1. ordered Hg0.5Zn0.5Te [P-4m2]: r2SCAN + spin-orbit coupling (remark: The undoped crystal's own electrons and holes change the coefficient by 10 μV/K or more up to 10¹⁸ per cm³ at 600 K and up to 10¹⁹ at 900 K, and the second set's often at heavier doping and lower temperature too. Those values, of which some even have their sign reversed, hang on the gap, and on giving electrons and holes the same relaxation time. r2SCAN usually makes a gap too narrow. HSE06 gives these bands a gap of 0.67 eV) undoped conductivity over relaxation time (a, 300 K) 0.0023 ×10¹⁸ per Ω m s, undoped conductivity over relaxation time (a, 600 K) 0.12 ×10¹⁸ per Ω m s, undoped conductivity over relaxation time (a, 900 K) 0.55 ×10¹⁸ per Ω m s, undoped conductivity over relaxation time (c, 300 K) 0.0016 ×10¹⁸ per Ω m s, undoped conductivity over relaxation time (c, 600 K) 0.090 ×10¹⁸ per Ω m s, undoped conductivity over relaxation time (c, 900 K) 0.43 ×10¹⁸ per Ω m s
2. BiAuSeS [R3m]: r2SCAN + spin-orbit coupling (remark: The undoped crystal's own electrons and holes change the coefficient by 10 μV/K or more up to 10¹⁹ per cm³ at 600 K and up to 10²⁰ at 900 K, and the second set's often at heavier doping and lower temperature too. Those values, of which some even have their sign reversed, hang on the gap, and on giving electrons and holes the same relaxation time. r2SCAN usually makes a gap too narrow. HSE06 gives these bands a gap of 0.71 eV) undoped conductivity over relaxation time (a, 300 K) 0.0023 ×10¹⁸ per Ω m s, undoped conductivity over relaxation time (a, 600 K) 0.27 ×10¹⁸ per Ω m s, undoped conductivity over relaxation time (a, 900 K) 1.6 ×10¹⁸ per Ω m s, undoped conductivity over relaxation time (c, 300 K) 0.0013 ×10¹⁸ per Ω m s, undoped conductivity over relaxation time (c, 600 K) 0.16 ×10¹⁸ per Ω m s, undoped conductivity over relaxation time (c, 900 K) 0.98 ×10¹⁸ per Ω m s
3. ordered Mg0.5Hg0.5S [P3m1]: HSE06 + spin-orbit coupling undoped conductivity over relaxation time (900 K) 0.00016 ×10¹⁸ per Ω m s
4. PtSiSb [Pbca]: r2SCAN + spin-orbit coupling (remark: The undoped crystal's own electrons and holes change the coefficient by 10 μV/K or more up to 10¹⁸ per cm³ at 300 K, up to 10¹⁹ at 600 K and up to 10²⁰ at 900 K, and the second set's often at heavier doping and lower temperature too. Those values hang on the gap, and on giving electrons and holes the same relaxation time. HSE06 gives these bands a gap of 0.40 eV) undoped conductivity over relaxation time (300 K) 0.046 ×10¹⁸ per Ω m s, undoped conductivity over relaxation time (600 K) 1.1 ×10¹⁸ per Ω m s, undoped conductivity over relaxation time (900 K) 3.9 ×10¹⁸ per Ω m s
5. LiBaP [P63/mmc]: HSE06 + spin-orbit coupling undoped conductivity over relaxation time (900 K) 0.00037 ×10¹⁸ per Ω m s
6. Bi2Te3 (dibismuth tritelluride) [Fmm2]: HSE06 + spin-orbit coupling undoped conductivity over relaxation time (300 K) 0.10 ×10¹⁸ per Ω m s, undoped conductivity over relaxation time (600 K) 1.4 ×10¹⁸ per Ω m s, undoped conductivity over relaxation time (900 K) 4.0 ×10¹⁸ per Ω m s
7. KCu2NbS4 [Ama2]: r2SCAN + spin-orbit coupling undoped conductivity over relaxation time (900 K) 7.7e-05 ×10¹⁸ per Ω m s
8. Y2Ti2O5Se2 [I4/mmm]: HSE06 + spin-orbit coupling undoped conductivity over relaxation time (a, 600 K) 0.00020 ×10¹⁸ per Ω m s, undoped conductivity over relaxation time (a, 900 K) 0.012 ×10¹⁸ per Ω m s, undoped conductivity over relaxation time (c, 900 K) 0.00027 ×10¹⁸ per Ω m s
9. LiAlB14 [Imma]: HSE06 + spin-orbit coupling undoped conductivity over relaxation time (900 K) 5.1e-05 ×10¹⁸ per Ω m s
10. AgCuS (copper silver sulfide) [Cmcm]: r2SCAN + spin-orbit coupling (remark: The undoped crystal's own electrons and holes change the coefficient by 10 μV/K or more up to 10¹⁹ per cm³ at 600 K and up to 10²⁰ at 900 K, and the second set's often at heavier doping and lower temperature too. Those values, of which some even have their sign reversed, hang on the gap, and on giving electrons and holes the same relaxation time. r2SCAN usually makes a gap too narrow. HSE06 gives these bands a gap of 1.04 eV) undoped conductivity over relaxation time (c, 300 K) 0.00056 ×10¹⁸ per Ω m s, undoped conductivity over relaxation time (c, 600 K) 0.094 ×10¹⁸ per Ω m s, undoped conductivity over relaxation time (c, 900 K) 0.70 ×10¹⁸ per Ω m s
11. ordered Mg0.2Cd0.8Se [R3m]: r2SCAN + spin-orbit coupling undoped conductivity over relaxation time (900 K) 0.0025 ×10¹⁸ per Ω m s
12. Ga8SbAs7 [F-43m]: HSE06 + spin-orbit coupling undoped conductivity over relaxation time (600 K) 0.00092 ×10¹⁸ per Ω m s, undoped conductivity over relaxation time (900 K) 0.024 ×10¹⁸ per Ω m s
13. BaAu2 [P6/mmm]: HSE06 + spin-orbit coupling undoped conductivity over relaxation time (300 K) 380 ×10¹⁸ per Ω m s, undoped conductivity over relaxation time (600 K) 380 ×10¹⁸ per Ω m s, undoped conductivity over relaxation time (900 K) 380 ×10¹⁸ per Ω m s
14. CuScHfS4 [Imma]: HSE06 + spin-orbit coupling undoped conductivity over relaxation time (600 K) 0.00066 ×10¹⁸ per Ω m s, undoped conductivity over relaxation time (900 K) 0.023 ×10¹⁸ per Ω m s
15. AlB2-type TiB2 [P6/mmm]: r2SCAN + spin-orbit coupling (remark: The undoped crystal's own electrons and holes change the coefficient by 10 μV/K or more up to 10²¹ per cm³ at 300 K, up to 10²¹ at 600 K and up to 10²¹ at 900 K, and the second set's often at heavier doping and lower temperature too. Those values, of which some even have their sign reversed, hang on the overlap, and on giving electrons and holes the same relaxation time. r2SCAN can close a real gap) undoped conductivity over relaxation time (300 K) 280 ×10¹⁸ per Ω m s, undoped conductivity over relaxation time (600 K) 280 ×10¹⁸ per Ω m s, undoped conductivity over relaxation time (900 K) 280 ×10¹⁸ per Ω m s
16. ordered GeSe0.5S0.5 [Pmc21]: r2SCAN + spin-orbit coupling (remark: The undoped crystal's own electrons and holes change the coefficient by 10 μV/K or more up to 10¹⁸ per cm³ at 900 K, and the second set's often at heavier doping and lower temperature too. Those values hang on the gap, and on giving electrons and holes the same relaxation time. r2SCAN usually makes a gap too narrow. HSE06 gives these bands a gap of 1.51 eV) undoped conductivity over relaxation time (600 K) 7.3e-05 ×10¹⁸ per Ω m s, undoped conductivity over relaxation time (900 K) 0.0082 ×10¹⁸ per Ω m s
17. Ba2SrCaSb2O [Immm]: HSE06 + spin-orbit coupling undoped conductivity over relaxation time (a, 600 K) 0.0036 ×10¹⁸ per Ω m s, undoped conductivity over relaxation time (a, 900 K) 0.072 ×10¹⁸ per Ω m s, undoped conductivity over relaxation time (b, 600 K) 0.0026 ×10¹⁸ per Ω m s, undoped conductivity over relaxation time (b, 900 K) 0.053 ×10¹⁸ per Ω m s, undoped conductivity over relaxation time (c, 600 K) 0.00032 ×10¹⁸ per Ω m s, undoped conductivity over relaxation time (c, 900 K) 0.0062 ×10¹⁸ per Ω m s
18. ZnTe [F-43m]: r2SCAN + spin-orbit coupling undoped conductivity over relaxation time (900 K) 0.00020 ×10¹⁸ per Ω m s
19. ZrNb3O6 [R-3]: HSE06 + spin-orbit coupling undoped conductivity over relaxation time (900 K) 5.4e-05 ×10¹⁸ per Ω m s
20. Lu3BiO3 [C2/m]: r2SCAN + spin-orbit coupling (remark: The undoped crystal's own electrons and holes change the coefficient by 10 μV/K or more up to 10¹⁸ per cm³ at 300 K, up to 10¹⁹ at 600 K and up to 10²⁰ at 900 K, and the second set's often at heavier doping and lower temperature too. Those values hang on the gap, and on giving electrons and holes the same relaxation time. r2SCAN usually makes a gap too narrow. HSE06 gives these bands a gap of 0.48 eV) undoped conductivity over relaxation time (best conducting, 300 K) 0.21 ×10¹⁸ per Ω m s, undoped conductivity over relaxation time (best conducting, 600 K) 6.2 ×10¹⁸ per Ω m s, undoped conductivity over relaxation time (best conducting, 900 K) 21 ×10¹⁸ per Ω m s, undoped conductivity over relaxation time (second, 300 K) 0.018 ×10¹⁸ per Ω m s, undoped conductivity over relaxation time (second, 600 K) 0.38 ×10¹⁸ per Ω m s, undoped conductivity over relaxation time (second, 900 K) 1.1 ×10¹⁸ per Ω m s
21. CaMgSn [Pnma]: HSE06 + spin-orbit coupling undoped conductivity over relaxation time (300 K) 6.5 ×10¹⁸ per Ω m s, undoped conductivity over relaxation time (600 K) 9.1 ×10¹⁸ per Ω m s, undoped conductivity over relaxation time (900 K) 13 ×10¹⁸ per Ω m s
22. BaPdS2 [Cmcm]: r2SCAN + spin-orbit coupling (remark: The undoped crystal's own electrons and holes change the coefficient by 10 μV/K or more up to 10¹⁸ per cm³ at 300 K, up to 10¹⁹ at 600 K and up to 10²⁰ at 900 K, and the second set's often at heavier doping and lower temperature too. Those values, of which some even have their sign reversed, hang on the gap, and on giving electrons and holes the same relaxation time. r2SCAN usually makes a gap too narrow. HSE06 gives these bands a gap of 1.19 eV) undoped conductivity over relaxation time (c, 300 K) 0.012 ×10¹⁸ per Ω m s, undoped conductivity over relaxation time (c, 600 K) 0.72 ×10¹⁸ per Ω m s, undoped conductivity over relaxation time (c, 900 K) 3.7 ×10¹⁸ per Ω m s
23. red zinc diphosphide: r2SCAN + spin-orbit coupling undoped conductivity over relaxation time (900 K) 0.00048 ×10¹⁸ per Ω m s
24. half-Heusler FeTiTe: r2SCAN + spin-orbit coupling (remark: The undoped crystal's own electrons and holes change the coefficient by 10 μV/K or more up to 10¹⁸ per cm³ at 900 K, and the second set's often at heavier doping and lower temperature too. Those values hang on the gap, and on giving electrons and holes the same relaxation time. r2SCAN usually makes a gap too narrow) undoped conductivity over relaxation time (900 K) 0.0089 ×10¹⁸ per Ω m s